First-principles data

Task: estimate the r2SCAN result for Zr2Rh2Cu2InAl in P-4m2.
Answer: CIE 1976 lightness 73, a* value -7, color parameter b* -6 and CIELAB chroma 9

Task: estimate the r2SCAN result for CdSiSb2 in I-42d.
Answer: formation energy per atom 0.01 eV atom⁻¹

Q: What does r²SCAN+rVV10 give for Na2Sc2HfSe6 in C2/m?
A: The Vzz at the Na nucleus is -0.194 ×10²¹ V/m², the (Vxx − Vyy)/Vzz at the Na site is 0.14, the magnitude of CQ(Na) is 0.488 MHz, the highest ν_NQR(Na) is 0.245 MHz, the Vzz at the Sc nucleus is -0.37 ×10²¹ V/m² and the (Vxx − Vyy)/Vzz at the Sc site is 0.94.

Q: What does HSE06 give for In5N3As2 in I4/mmm (under 12 GPa pressure)?
A: The calculated E_gap is 0.00 eV.

Q: What does r²SCAN+rVV10 give for Y8P3Te4Se in R-3m?
A: The unscreened Drude plasma energy is 3.18 eV, the minimum Drude plasma frequency over polarization directions is 2.14 eV, the lowest plasmon energy is 16.35 eV, the solar-weighted absorptance of an optically thick sample is 59 %, the luminous transmittance of a 10 nm thick film is 56 % and the spectral extent of optical hyperbolicity is 0.59 eV.

Task: estimate the r2SCAN result for Rh2PdZn9 in P4/mmm.
Answer: optical dielectric constant (real part, 633 nm) -8.6 and dielectric loss factor ε″ at 633 nm wavelength 7.1

Q: What does r2SCAN give for Ba2Sr3Al9 in R-3m?
A: The Vzz at the Ba nucleus is 2.24 ×10²¹ V/m², the (Vxx − Vyy)/Vzz at the Ba site is 0.00, the magnitude of CQ(Ba) is 12.8 MHz and the highest ν_NQR(Ba) is 6.40 MHz.

Task: estimate the PBEsol result for a slab cut parallel to the (11-20) plane of Rb3HCl2 (roughly 9 Å in thickness, a {110} face of the cubic parent, outermost rubidium substituted with thallium).
Answer: VBM depth below vacuum 4.06 eV

Q: What does r2SCAN give for NiRh4Al3 in P4/mmm?
A: The local magnetic moment on Ni is 1.13 Bohr magnetons and the local magnetic moment on Rh is 0.21 Bohr magnetons.

Task: estimate the r2SCAN result for Mg2AlB6 in Pbam.
Answer: mean net atomic charge of Mg from Bader analysis 1.69 e, mean net atomic charge of Al from Bader analysis 2.29 e and mean net atomic charge of B from Bader analysis -0.95 e

Q: What does HISS give for Li2GeSSe2 in Cmc21?
A: The atomic volume is 22.4 Å³/atom.

Task: estimate the r²SCAN+rVV10 result for a neutral vanadium vacancy (Vac_{V}) (site 3 of 7) in V15Co in Cmmm (simulation box of 32 atoms).
Answer: average DOS within approximately ±0.4 eV of the Fermi level 1.309 states/eV per atom

Q: What does r2SCAN give for PdPbSn in Cmce?
A: The atomic volume is 23.4 Å³/atom.

Q: What does r2SCAN give for Sc4Pd5Au in C2/m?
A: The compression modulus is 125 GPa.

Q: What does the study of adsorption in HSE06+D4 (starting from r²SCAN's structures) give for a (110) slab of GaAs?
A: The CO adsorption energy (HSE06+D4) is -0.43 eV.

Q: What does r²SCAN+rVV10 give for Sn5Sb4As in I4/mmm?
A: The g(EF) is 0.35 per eV per atom.